Calculated properties

- SrLaZn3In in P3m1: DFT-r2SCAN density of electronic states g(E) within roughly 0.2 eV on either side of the Fermi level 0.618 states/eV per atom, polycrystalline shear modulus in the Voigt-Reuss-Hill approximation 24.96 GPa, Hill-averaged Young's modulus 63.20 GPa, C11 98.28 GPa, C12 27.18 GPa, C13 27.91 GPa
- monoclinic MgCeS3 in #11: DFT-r2SCAN distance to the convex hull 74 meV atom⁻¹, E_coh 4.75 eV per atom, crystal density 4.06 g cm⁻³
- orthorhombic ordered Al0.25In0.75O in #38: SevenNet-l3i5 (machine-learned potential) average volume per atom 17.8 Å³ per atom
- ReO3-type ScF3, Ce replacing Sc (Ce_Sc): r2SCAN with HSE06 band edges zero-phonon line energy E_ZPL for capture of a hole by the defect with charge 0 4.87 eV, relaxation energy E_rel (hole capture, initial charge 0) 1.61 eV, average phonon energy for hole capture in charge state 0 78 meV, lower bound on the HR factor for hole capture at charge 0 20.7, classical nonradiative hole-trapping barrier (defect charge 0 before capture) 1.65 eV, E_em (radiative h⁺ capture, initial charge 0) 3.26 eV